DFT results

Calculations on trigonal W₂MoReSe₈ in P3m1, trigonal with PBE+D3(BJ) yield a unit cell volume (Z = 1) of 235.4 Å³.

Calculations on tetragonal scheelite BiVO₄ with r²SCANh yield a cell volume V (24 atoms) of 302.4 Å³.

With r²SCAN+rVV10, we obtain for monoclinic Si₃As₁₁ in Pm, monoclinic a cell volume V of 1320 Å³ and a number of formula units Z of 4.

Calculations on InTi4N5 in P2/m with r2SCAN yield a cell volume of 943.2 Å³ and a number of atoms in the cell of 80.

With PBEsol, we obtain for rhombohedral Ba₃W₂O₉ in R3̄m, rhombohedral a cell volume (hexagonal axes, Z = 3) of 587.6 Å³ and a volume per atom of 13.99 Å³.

Calculations on tetragonal Sr₂Ca₂Sb₂Te in I4/mmm, tetragonal with TPSSh yield a volume of the unit cell (14 atoms) of 547.6 Å³.

With r2SCAN, we obtain for TaZnAl in Amm2 a volume of the unit cell (Z = 8) of 358.8 Å³ and a volume per atom of 14.95 Å³.

Calculations on TaV2MoSe6 in R3 with PBE (remark: doubtful) yield a conventional cell volume (hexagonal axes) of 612.7 Å³ and a number of formula units Z of 3.

Calculations on tetragonal Zr₂RuGe₂ in P4/mbm, tetragonal with PET-MAD-S 1.6 (machine-learned potential) yield a unit cell volume of 174.7 Å³ and a number of atoms in the cell of 10.

Calculations on O3-KCrS₂ with PBEsol yield a unit cell volume (hexagonal axes, 12 atoms) of 235.0 Å³ and a volume per atom of 19.59 Å³.

With r2SCAN, we obtain for cubic Ti₂RhAl in F4̄3m, cubic a cell volume V of 242.6 Å³ and a number of formula units Z of 4.

Calculations on ZrCrN2 in P-6 with TPSS yield a unit-cell volume of 130.3 Å³, a number of atoms in the cell of 12 and a volume per atom of 10.86 Å³.

Calculations on triclinic MgGaAlS₃Te in P1, triclinic with SCAN+rVV10 yield a unit cell volume of 170.0 Å³ and a number of atoms in the cell of 7.

With r²SCAN+U, we obtain for monoclinic MgV₄Sb₂(PO₄)₆ in C2, monoclinic a unit cell volume of 966.4 Å³ and a number of formula units Z of 2.

With PBEsol, we obtain for monoclinic Ti₂CoNiPt₄Al₄ in Cm, monoclinic a cell volume V of 333.7 Å³ and a number of formula units Z of 2.

With r²SCANh, we obtain for orthorhombic Ba₂GdInSe₅ in Cmc2₁, orthorhombic a volume of the conventional unit cell of 1101 Å³ and a number of atoms in the cell of 36.